crystal  space group  functional  result
As1 Ca3 N1  #62  DFT (PBEsol)  volume of the conventional unit cell 417.0 Å³; number of formula units Z 4
In-Sn-Bi compound In2SnBi  #123  r²SCAN+rVV10  cell volume V 110.4 Å³; number of atoms in the cell 4; volume per atom 27.61 Å³
Al4 As1 Ga1 P4  #160  PET-OMat-S (machine-learned potential)  cell volume (hexagonal axes) 641.6 Å³; number of formula units Z 3; volume per atom 21.39 Å³
Y-Fe-Al compound Y2Fe15Al2  #166  r2SCAN meta-GGA  unit cell volume (hexagonal axes, Z = 3) 798.0 Å³
H4 Na2 O7 Te2  #2  r2SCAN meta-GGA  cell volume V (30 atoms) 389.1 Å³; volume per atom 12.97 Å³
Ce2GdRu2  C2/c  r2SCAN meta-GGA  cell volume 461.0 Å³; number of atoms in the cell 20
TaNb2C3 (tantalum niobium carbide)  #8  r2SCAN meta-GGA  cell volume 268.5 Å³; number of atoms in the cell 24; volume per atom 11.19 Å³
Mn-Pt-Fe compound MnPtFe4  #65  DFT (PBEsol)  unit cell volume (Z = 2) 145.6 Å³
TiVO4 (titanium vanadium oxide)  #8  r²SCAN+U  cell volume 135.5 Å³; number of atoms in the cell 12
CaI2 (calcium iodide)  #58  PBEsol+D3(BJ)  volume of the conventional unit cell 225.9 Å³; number of atoms in the cell 6; volume per atom 37.65 Å³
Zr-Nb-Mn compound ZrNbMn  #74  DFT (PBE)  conventional cell volume 207.5 Å³; number of atoms in the cell 12
SnGe2 (tin germanide)  #12  SOGGA  unit cell volume (12 atoms) 314.0 Å³; volume per atom 26.17 Å³
LuSbO4  P21/c  DFT (PBE)  volume of the unit cell (12 atoms) 157.6 Å³; volume per atom 13.13 Å³
Bi2V4O11 (bismuth vanadium oxide)  #12  PBE+U  volume of the unit cell 419.6 Å³; number of atoms in the cell 34
La4NiO8 (lanthanum nickel oxide)  #65  PET-OMat-S (machine-learned potential)  cell volume (Z = 2) 362.8 Å³; volume per atom 13.95 Å³
PtGeSe  Pca21  r²SCAN+rVV10  unit-cell volume 220.4 Å³; number of formula units Z 4; volume per atom 18.37 Å³
GaNbO4 (gallium niobium oxide)  #12  r2SCAN meta-GGA  unit cell volume 299.7 Å³; number of formula units Z 4
Rb-In compound RbIn2  #74  optPBE-vdW  cell volume (Z = 4) 431.5 Å³
vacancy-ordered double perovskite Rb2SnBr6  Fm-3m  PET-OMat-S+D3(BJ) (machine-learned potential)  unit cell volume (36 atoms) 1227 Å³
Ba-Au-Tl compound BaAuTl3  #107  DFT (PBEsol)  volume of the unit cell 292.0 Å³; number of atoms in the cell 10
NaAg4Sn2  R-3m  SevenNet-0 (machine-learned potential)  volume of the conventional unit cell (hexagonal axes) 462.7 Å³; number of atoms in the cell 21
V-Mo-Ni compound VMoNi14  #44  HSE06 hybrid DFT  unit cell volume (Z = 2) 345.0 Å³
Ca-Y-Cd-Ag compound CaYCdAg  #216  rev-vdW-DF2  cell volume V (Z = 4) 404.6 Å³; volume per atom 25.29 Å³
As2 B1 In1  #156  DFT (PBEsol)  unit cell volume 80.66 Å³; number of formula units Z 1; volume per atom 20.16 Å³
As4 In5 Sb1  #160  GFN1-xTB (tight binding)  unit cell volume (hexagonal axes, 30 atoms) 882.0 Å³; volume per atom 29.40 Å³
Pd2HfGe2  I4/mmm  SevenNet-l3i5 (machine-learned potential)  volume of the unit cell 172.7 Å³; number of atoms in the cell 10
β-pyrochlore CsW2O6  -  PET-OMAD-S (machine-learned potential)  unit cell volume 1108 Å³; number of atoms in the cell 72
TiRuO3 (titanium ruthenium oxide)  #9  DFT (PBE)  cell volume (Z = 4) 208.0 Å³
C1 Mn2  #164  r2SCAN meta-GGA  unit cell volume (Z = 1) 31.22 Å³; volume per atom 10.41 Å³
CH3N3O2S  #2  PET-MAD-S 1.6+D3(BJ) (machine-learned potential)  unit cell volume (Z = 2) 223.7 Å³
Bi1 F6 Sb1  #31  rev-vdW-DF2  volume of the unit cell (Z = 2) 232.2 Å³; volume per atom 14.51 Å³
Ag2Se (silver selenide)  #139  DFT (PBEsol)  unit-cell volume (6 atoms) 124.8 Å³